Calculated properties

At the hybrid DFT (HSE06) level, cubic GaSc3O [Pm-3m, no. 221] (using the Sc3AlO cell parameters) shows a theoretical energy band gap of 0.00 eV.
At the hybrid DFT (HSE06) level, orthorhombic NiSi2P3 [Imm2, no. 44] (uniaxially strained by +3% along [100]) shows a theoretical energy band gap of 0.00 eV.
According to hybrid DFT (HSE06), orthorhombic AgBa4Se3 [Pmmm, no. 47] has a theoretical energy band gap of 0.00 eV.
According to hybrid DFT (HSE06), orthorhombic zinc germanate (Zn2GeO4) [Pnma, no. 62] has a theoretical energy band gap of 4.05 eV. As measured, Zn2GeO4 (R-3) has a band gap of 4.68 eV.